Computed values

DFT-HSE06 run on Pb4Sn2S3Se3 in Cm, #8 finished: unit cell volume = 665.9 Å³, number of atoms in the cell = 24
EAM (force field) run on Fe3Ni in R-3m, #166 finished: unit cell volume (hexagonal axes, 12 atoms) = 139.8 Å³
DFT-r2SCAN run on Sr2NbVO6 in I4_1/amd, #141 finished: unit cell volume (Z = 8) = 996.0 Å³
r2SCAN+rVV10 run on inverse Heusler Mn2NiGa in F-43m, #216 finished: unit cell volume = 214.6 Å³, number of formula units Z = 4